the interface of Ge with Si1−xGex (x = 0.53125), pseudomorphic on Si0.3125Ge0.6875(110) was studied in HSE06 + SOC, where its electron barrier from the first layer into the second equals -0.0838 eV, its hole barrier from the first layer into the second equals 0.437 eV, its computed first layer's gap equals 0.624 eV and its computed second layer's gap equals 0.977 eV.
Within DFT-r2SCAN, Al4Pt3Sr2Zn (P-4m2, tetragonal) is found to have an elastic constant (C11) of 131 GPa, an elastic constant (C12) of 62.3 GPa, an elastic constant (C13) of 86.8 GPa, an elastic constant (C33) of 125 GPa, an elastic constant (C44) of 27.3 GPa and an elastic constant (C66) of 19.6 GPa.
Within r2SCAN+rVV10, AlGeSe3 (P-31m, trigonal) is found to have a bulk over shear modulus of 1.85, a longitudinal sound speed of 3.59 km/s, a transverse sound speed of 2.01 km/s, a mean sound speed of 2.24 km/s, a Debye temperature of 233 K and a minimum lattice thermal conductivity of 0.52 W/(m K).
Within r2SCAN+rVV10 with HSE06 band edges, P-3m1 PtS2(0001) on P-31m SrSb2O6(11-20) is found to have a valence offset (film less substrate) of 2.68 eV and a conduction offset (film less substrate) of -0.98 eV.
Within r2SCAN with HSE06 band edges, O vacancy in CsSm(CO3)2 (C2/c) (site 8f at 0.24 0.47 0.37) (remark: further charges may be stable; 4f levels left out) is found to have a transition level above valence band (+2/0) of 2.70 eV, a transition level below conduction band (+2/0) of 3.35 eV, a transition level above valence band (0/-1) of 5.48 eV and a transition level below conduction band (0/-1) of 0.56 eV.
Within DFT-r2SCAN, Fe2Ge (P-3m1) is found to have a site moments (Ge) of -0.10 μB.
Within r2SCAN+rVV10, the (100) surface of Au2TiTe3 (C2/m) (ending in Au over Te) is found to have an outer atoms move out from slab middle (Au) of -0.49 Å.
Within r2SCAN with HSE06 band edges, a Vac_Si center in Ca4N4Si (P21/c, monoclinic) (at the defect's most favorable μ limit) is found to have a formation energy with Fermi level at valence band top (charge +4) of 0.62 eV, a formation energy with Fermi level at valence band top (charge +3) of 0.98 eV, a formation energy with Fermi level at valence band top (charge +2) of 1.66 eV, a formation energy with Fermi level at valence band top (charge +1) of 2.94 eV, a formation energy with Fermi level at valence band top (charge -1) of 6.00 eV and a formation energy with Fermi level at valence band top (charge -2) of 8.12 eV.
Al4NiRh (P4/mmm, tetragonal) was studied in mBEEF, where its computed band gap equals 0.00 eV.
Hf2O8TiZr (Imm2, orthorhombic) was studied in DFT-r2SCAN, where its computed smallest direct gap equals 3.045 eV.
Within HSE12s, ScGa2 (P6/mmm) is found to have a lowest optical phonon at the zone centre (negative if imaginary) of 52.37 cm⁻¹.
CsHgPuSe3 (Cmcm, orthorhombic) was studied in r2SCAN+rVV10, where its nearest neighbours (Hg–Se) equals 2.60 Å, its nearest neighbours (Pu–Se) equals 2.95 Å and its nearest neighbours (Cs–Se) equals 3.59 Å.
Within DFT-r2SCAN, VIr on a SiGe(100) substrate is found to have an interface energy of 0.61 J/m².
Within r2SCAN+rVV10, C6H4AgNO2 (P21/c, monoclinic) is found to have an energy above hull of 268 meV/atom, a cohesive energy of 5.17 eV/atom and a density of 2.78 g/cm³.
Within r2SCAN+rVV10, La4GeAsN (Cmcm) is found to have a mean Bader basin volume (La) of 24.5 Å³, a mean Bader basin volume (Ge) of 39.5 Å³, a mean Bader basin volume (As) of 37.6 Å³ and a mean Bader basin volume (N) of 14.2 Å³.
MoO6PdRu (C2/c, monoclinic) was studied in DFT-r2SCAN, where its net moment equals 0.00 μB/atom.